Simulation summary

Cr2AgS3Cl (No. 166) by PBE => magnetic moment per atom 0.86 μ_B/atom
Rb3AsF6 (No. 12) by r²SCAN => magnetic moment per atom 0.00 μ_B/atom
In2TlCsTe4 (No. 97) by HSEsol => magnetic moment per atom 0.00 μ_B/atom
BeEuCl4 (No. 88) by r²SCAN => magnetic moment per atom 1.17 μ_B/atom
Os3Nb2Ti (No. 10) by r²SCAN => magnetic moment per atom 0.00 μ_B/atom
NaScSe2 (P3m1) by r²SCAN => magnetic moment per atom 0.00 μ_B/atom
Zr5FeAl4 (Cm) by r²SCAN => magnetic moment per atom 0.00 μ_B/atom
FeCuCl4 (No. 112) by r2SCAN+U+rVV10 (remark: the magnetic order is undecided) => magnetic moment per atom 0.00 μ_B/atom
ZrWIr4 (P4/mmm) by r²SCAN => magnetic moment per atom 0.00 μ_B/atom
PdNiAs4 (No. 14) by r2SCAN+rVV10 => magnetic moment per atom 0.00 μ_B/atom
HfPdSrTe3 (No. 63) by r2SCAN+rVV10 => magnetic moment per atom 0.00 μ_B/atom
CoBaK2O4 (No. 121) by r2SCAN+U => magnetic moment per atom 0.62 μ_B/atom
TaSiICl7 (Pm) by r2SCAN+rVV10 => magnetic moment per atom 0.00 μ_B/atom
CuZr2P (No. 11) by r²SCAN => magnetic moment per atom 0.00 μ_B/atom
BiFeV (No. 216), on the lattice of VFeSb by rSCAN (remark: doubtful) => magnetic moment per atom 0.00 μ_B/atom
AuLiSe2 (No. 15) by r2SCAN+rVV10 => magnetic moment per atom 0.00 μ_B/atom